According to r2SCAN, AgPd3Sn4Sr2 [P-4m2, no. 115] has a distance to the convex hull of 12 meV atom⁻¹, an energy of cohesion of 3.83 eV per atom, a density of states at the Fermi energy of 0.44 per eV per atom, a γ_bare of 10.4 mJ/(mol K²), a ρ_calc of 7.55 g/cm³ and an energy of formation including the spin-orbit interaction of -0.644 eV per atom.

According to r2SCAN+rVV10, BiY2 [I4/mmm, no. 139] has a distance to the convex hull of 28 meV atom⁻¹, an energy of cohesion of 4.51 eV per atom, a density of states at the Fermi energy of 0.79 per eV per atom, a γ_bare of 5.61 mJ/(mol K²), a ρ_calc of 7.30 g/cm³ and an energy of formation including the spin-orbit interaction of -0.734 eV per atom.

At the r2SCAN level, CaO4Pt2 [P4_2/mmc, no. 131] shows a distance to the convex hull of 119 meV atom⁻¹, an energy of cohesion of 4.87 eV per atom, a density of states at the Fermi energy of 0.64 per eV per atom, a γ_bare of 10.64 mJ/(mol K²), a ρ_calc of 8.89 g/cm³ and an energy of formation including the spin-orbit interaction of -1.349 eV per atom.

According to r2SCAN, HfMg2Sn [P4/mmm, no. 123] has a distance to the convex hull of 82 meV atom⁻¹, an energy of cohesion of 3.43 eV per atom, a density of states at the Fermi energy of 0.41 per eV per atom, a γ_bare of 3.92 mJ/(mol K²), a ρ_calc of 6.87 g/cm³ and an energy of formation including the spin-orbit interaction of -0.170 eV per atom.

At the r2SCAN level, TiRhPt [P63/mmc] shows a distance to the convex hull of 45 meV atom⁻¹, an energy of cohesion of 6.13 eV per atom, a density of states at the Fermi energy of 0.62 per eV per atom, a γ_bare of 4.38 mJ/(mol K²), a ρ_calc of 12.99 g/cm³ and an energy of formation including the spin-orbit interaction of -0.852 eV per atom.

According to r2SCAN, Ru2YZr [P4/mmm, no. 123] has a distance to the convex hull of 47 meV atom⁻¹, an energy of cohesion of 6.10 eV per atom, a density of states at the Fermi energy of 0.38 per eV per atom, a γ_bare of 3.56 mJ/(mol K²) and a ρ_calc of 8.67 g/cm³.

At the r2SCAN level, Ag2BaSr [Fm-3m, no. 225] shows a distance to the convex hull of 54 meV atom⁻¹, an energy of cohesion of 2.62 eV per atom, a density of states at the Fermi energy of 0.79 per eV per atom, a γ_bare of 7.40 mJ/(mol K²) and a ρ_calc of 5.73 g/cm³.

According to r2SCAN, Sr12Ag6Al [Im-3] has a distance to the convex hull of 45 meV atom⁻¹, an energy of cohesion of 2.40 eV per atom, a density of states at the Fermi energy of 0.76 per eV per atom, a γ_bare of 34.0 mJ/(mol K²) and a ρ_calc of 4.06 g/cm³.